{"formula": "cubic Ga4P3N", "sg": "P-43m", "xc": "DFT (LDA)", "conventional cell volume (8 atoms) [Å³]": 138.5, "volume per atom [Å³]": 17.31}
{"formula": "trigonal CdHgZn4O6", "sg": "P3m1", "xc": "DFT-r2SCAN", "conventional cell volume (Z = 1) [Å³]": 161.0}
{"formula": "AlGa3O6", "sg": "Cm", "xc": "DFT-PBE", "volume of the unit cell [Å³]": 213.0, "number of formula units Z": 2}
{"formula": "trigonal AlSBr", "sg": "P3m1", "xc": "r²SCAN+D3(BJ)", "unit-cell volume [Å³]": 65.40, "number of atoms in the cell": 3}
{"formula": "cubic InN", "xc": "PW91", "volume of the unit cell [Å³]": 127.6, "number of formula units Z": 4, "volume per atom [Å³]": 15.95}
{"formula": "rhombohedral KNa2Hg3SbP", "sg": "R3m", "xc": "DFT-HSE06", "cell volume V (hexagonal axes) [Å³]": 745.1, "number of formula units Z": 3}
{"formula": "orthorhombic HfSnS4", "sg": "Imma", "xc": "DFT-PBE", "unit cell volume (24 atoms) [Å³]": 577.6}
{"formula": "Er5Al", "sg": "P-62m", "xc": "r²SCAN+rVV10", "conventional cell volume (Z = 1) [Å³]": 162.1}
{"formula": "NiAs-type IrSn", "sg": "P6_3/mmc", "xc": "DFT-r2SCAN", "cell volume V [Å³]": 77.64, "number of atoms in the cell": 4}
{"formula": "Ba2CuRuO6", "sg": "I4/mmm", "xc": "r²SCAN+U", "cell volume V (Z = 2) [Å³]": 263.0}
{"formula": "hexagonal CdZnS2", "sg": "P6_3mc", "xc": "MACE-MPA-0+D3(BJ) (machine-learned potential)", "cell volume [Å³]": 178.1, "number of atoms in the cell": 8}
{"formula": "tetragonal Ca2Ag2CoO2S2", "sg": "I4/mmm", "xc": "DFT-PBEsol", "unit-cell volume [Å³]": 270.9, "number of formula units Z": 2}
{"formula": "Cs3Ag2I", "sg": "P4/mmm", "xc": "MACE-MPA-0+D3(BJ) (machine-learned potential)", "cell volume (6 atoms) [Å³]": 262.5, "volume per atom [Å³]": 43.75}
{"formula": "tetragonal Co2PdAl3", "sg": "P4/mmm", "xc": "DFT-r2SCAN", "unit cell volume [Å³]": 73.59, "number of atoms in the cell": 6, "volume per atom [Å³]": 12.27}
{"formula": "monoclinic BaSrSnS4", "sg": "P2_1/m", "xc": "DFT-HSE06", "cell volume V (14 atoms) [Å³]": 403.9}
{"formula": "trigonal CdGa2SnO6", "sg": "P-3m1", "xc": "CHGNet 0.3.0+D3(BJ) (machine-learned potential)", "cell volume V [Å³]": 124.2, "number of atoms in the cell": 10}